Simulation summary

Calculations on rhombohedral LiCa3OsO6 (R-3c) with DFT (r2SCAN) yield an electric field gradient asymmetry η at the lithium nucleus of 0.00, a position of the highest-frequency peak in the lithium NQR spectrum of 0.012 MHz, a zz component of the Ca electric-field-gradient tensor in its principal axis system of -1.44 ×10²¹ V/m² and an electric field gradient asymmetry η at the calcium nucleus of 0.21.

With DFT (r2SCAN), we obtain for cubic Ba6ZrO8 (Fm-3m) a pressure derivative of the highest mode frequency of 4.5 cm-1/GPa, a Gruneisen parameter of the highest phonon mode of 0.66, a smallest Gruneisen parameter of phonon modes at 50 cm-1 and above of -0.9 and a B of 80 GPa.

Calculations on tetragonal Ir5Ga4Al (P4/mmm) with DFT (r2SCAN) yield a small-sphere absorption in water over the 400–700 nm range of 15 μm²/μm³ and a small-sphere absorption in water over the 700–1350 nm range of 6.0 μm²/μm³.

Calculations on tetragonal Ba7SrTi8O24 (I4mm) with DFT (r2SCAN) yield a n (E ⊥ c) of 2.384 and a refractive index for light polarized along the c axis of 2.242.

Calculations on rhombohedral YAu4Zn3 (R-3m) with DFT (r2SCAN) yield a real part of the dielectric function at 633 nm of -17 and an imaginary permittivity ε″ at 633 nm of 14.

Calculations on CeReH9 (P63/mmc) with DFT (r2SCAN) yield a net magnetic moment μ of 0.17 μB/atom.

With hybrid DFT (HSE06), we obtain for the monoclinic Fe5Ga(100) surface (C2/m) (10.3-Å-thick slab) a work function of 3.76 eV.

With hybrid DFT (HSE06), we obtain for triclinic YCuMo2O8 (P-1) a transverse elastic wave velocity in the polycrystal of 2.991 km/s and a ΘD (elastic) of 423.9 K.

Calculations on a vacant oxygen site (VO) in delafossite AgAlO2 (R-3m) with r2SCAN with HSE06 band edges (remark: further charges may be stable) yield a (2+/+) defect level above the top of the valence band of 1.09 eV, a (2+/+) defect level below the bottom of the conduction band of 1.71 eV, a (+/0) defect level above the top of the valence band of 1.63 eV and a donor ionization energy (+/0) of 1.17 eV.

Calculations on monoclinic K2AgU2Se6 (C2/m) with r2SCAN+rVV10 shifted to the HSE06 gap yield a computed absorption onset energy minus bandgap of 0.01 eV, a photon energy hν at the 10 per micron onset of direct absorption of 0.76 eV, an α_dir(589 nm) of 7.4 per μm and a photovoltaic efficiency limit of a 0.5 μm film from direct optical transitions of 12.3 %.

Calculations on KBiP2S6 (P21) with DFT (r2SCAN) yield a high-frequency dielectric constant of 5.45, an ionic dielectric constant ε_ion of 8.51, an index of refraction of 2.33, a birefringence Δn of 0.183, a below-bandgap Fresnel reflectance of 0.160 and an optical polarizability of 35.8 Å³ per formula unit.

Calculations on FeB-type EuCu with DFT (r2SCAN) yield a ρλ product along the least favorable axis of 28.0 ×10⁻¹⁶ Ω m² and a transport spin polarization Pt of -27 %.

With DFT (r2SCAN), we obtain for BeSeO3 (Pbca) an energy above the hull (EAH) of 0.0 meV atom⁻¹, a cohesive energy of 4.60 eV atom⁻¹ and a density ρ of 3.74 g cm⁻³.

Calculations on tetragonal La4ScIn5 (P4/mmm) with DFT (r2SCAN) (remark: metallic, and in good metals electrons carry most of the heat) yield a B/G ratio of 2.18, a longitudinal acoustic velocity of 3.60 km/s, a transverse wave speed cT of 1.92 km/s, a mean sound velocity vm of 2.14 km/s, a Debye characteristic temperature of 207 K and an amorphous limit of the lattice thermal conductivity of 0.44 W/m-K.

Calculations on monoclinic Zr6C5O (C2/m) with DFT (r2SCAN) yield a bulk modulus of 227 GPa.

With r2SCAN+rVV10, we obtain for In2AsPO6 (R3m) (remark: doubtful: it includes the strain energy of another functional's geometry) a ΔHf of -1.69 eV atom⁻¹.